Simulation summary

## tetragonal PdPt2Cu9 in #123
r²SCAN results
calculated energy gap including spin-orbit interaction: 0.00 eV

## orthorhombic Cu2US4 in #74
r²SCAN results
calculated energy gap including spin-orbit interaction: 0.00 eV

## tetragonal EuPtAs in #109
r²SCAN results
calculated energy gap including spin-orbit interaction: 0.00 eV

## tetragonal Sr2Au7Bi in #115
HSE results
calculated energy gap including spin-orbit interaction: 0.00 eV

## tetragonal Ca2Pd3AuSi4 in #115
r²SCAN results
calculated energy gap including spin-orbit interaction: 0.00 eV

## MgZn3(CO3)4 in R-3
HSE results
calculated energy gap including spin-orbit interaction: 5.98 eV

## orthorhombic HfZnSi in #62
r²SCAN results
calculated energy gap including spin-orbit interaction: 0.00 eV

## Sc4PtAu3 in Pmmm
r²SCAN results
calculated energy gap including spin-orbit interaction: 0.00 eV

## monoclinic Sr2CuAu6Al in #12
r²SCAN results
calculated energy gap including spin-orbit interaction: 0.00 eV

## orthorhombic HfAsSe in #71
HSE results
calculated energy gap including spin-orbit interaction: 0.00 eV

## Y2Ni3PtP4 in P-4m2
r²SCAN results
calculated energy gap including spin-orbit interaction: 0.00 eV

## orthorhombic La2MnIr2 in #71
r²SCAN results
calculated energy gap including spin-orbit interaction: 0.00 eV

## rhombohedral Ba4AgTa3O12 in #166
HSE results
calculated energy gap including spin-orbit interaction: 3.36 eV

## orthorhombic HfRhPtCu in #47
r²SCAN results
calculated energy gap including spin-orbit interaction: 0.00 eV

## Zn0.25Cd0.75Te in #186, randomly substituted solid solution
HSE results
calculated energy gap including spin-orbit interaction: 1.47 eV
calculated bowing constant of the band gap: 0.30 eV

## hexagonal Ni2SnTe in #187
HSE results
calculated energy gap including spin-orbit interaction: 0.00 eV